crystal; space group; method; result
Be₂AlF₇; R3̄, rhombohedral; DFT-r2SCAN; "cell volume (hexagonal axes) 376.5 Å³; number of atoms in the cell 30"
VHf₂TaSi₄; Pmmm, orthorhombic; DFT-r2SCAN; "cell volume (8 atoms) 126.0 Å³; volume per atom 15.74 Å³"